crystal; symmetry; case; method; remark; result; experimental value
Hf4PdCuP2; Pm; -; r²SCAN; -; "Re(ε) at 633 nm 2.6; imaginary permittivity ε″ at 633 nm 15"; -
Mn2Rh3Pt4; C2/m; -; r²SCAN; -; net magnetization 0.0 μB/atom; -
CaCu2Si2; I4/mmm; neutral Ca monovacancy (V(Ca)), Ca-rich regime; r²SCAN; -; E_f 3.9 eV; -
Co2HfGe; Fm-3m; -; r²SCAN; -; "magnetic moment at the Co site 1.19 μ_B; magnetic moment at the Hf site -0.13 μ_B; magnetic moment at the Ge site 0.04 μ_B"; -
nickel monoaluminide; Imma; -; r²SCAN; doubtful: it relaxed to a cell whose proportions differ from the given one's by over 8%; calculated E_gap 0.0 eV; NiAl (CsCl structure, Pm-3m): band gap 0 eV (metallic, no gap)
Ag3Tl2BiO6; C2/m; biaxially strained by +0.8% in the (100) plane; r²SCAN; without LO-TO splitting; highest-frequency Γ mode without LO–TO splitting 533 cm⁻¹; -
wadeite (K2ZrSi3O9); -; electrons; HSE06+SOC; -; "thermopower at 900 K for a doping level of 1e+18 cm⁻³ -610 μV/K; thermopower at 900 K for a doping level of 1e+19 cm⁻³ -414 μV/K; thermopower at 900 K for a doping level of 1e+20 cm⁻³ -234 μV/K; thermopower at 900 K for a doping level of 1e+21 cm⁻³ -122 μV/K"; -
LaRhN3; Cmmm; -; r²SCAN; -; formation energy per atom -0.6 eV/atom; -
Fe3In2B2; Cmmm; opposite spins on successive (100) layers; PBEsol; -; "density 8.494 g/cm^3; nearest-neighbor distance averaged over all atoms 2.230 Å"; -
C3H3O3F4; C2/c; -; r2SCAN+rVV10; -; "electron DOS mass m_de 5.0 m₀; effective density of states for electrons at T = 300 K 2.8e+20 cm^-3; gap to the next-higher conduction band 0.00 eV; m_h 5.3 m₀; m_h* (DOS) 14 m₀; valence-band effective DOS at 300 K 1.3e+21 cm^-3"; -
Gd5Mo2O12; P1; -; r2SCAN+U and HSE06; -; ε(0) 17; -
Ni6GeSb; P-6m2; -; G₀W₀@r2SCAN; -; "G0W0 quasiparticle lifetime of electrons 2 eV above the Fermi level 5.8 fs; single-shot GW inelastic MFP of excited electrons at 2 eV 4.4 nm; single-shot GW inelastic MFP of excited electrons at 5 eV 1.7 nm; quasihole lifetime at 2 eV from one-shot GW 1.9 fs; G0W0 hole inelastic mean free path at 2 eV 0.2 nm"; -
Hf2ZrNi4Bi4; I-42m; -; r²SCAN; -; "shear modulus of elasticity 59.4 GPa; modulus of elasticity 150 GPa; Poisson ratio 0.26; density 10.8 g/cm^3; bulk modulus 107 GPa; universal anisotropy index (5G_V/G_R + K_V/K_R − 6) 0.02"; -
FePS; Pmn21; temp. 600 K; r²SCAN; -; "cubic anharmonic force as a percentage of the harmonic force at classical thermal displacements 16; percentage contribution of four-phonon processes to the scattering of heat-carrying phonons 13; percentage of lattice thermal conductivity from wave-like tunnelling 1"; -
HfTiPd2W2; Imm2; -; SCAN; -; DOS near E_F (about ±0.2 eV) 0.946 states/eV per atom; -
AgBC4N4; P-43m; -3% uniaxial strain along [001]; r²SCAN; without LO-TO splitting; highest-frequency Γ mode without LO–TO splitting 2321 cm⁻¹; -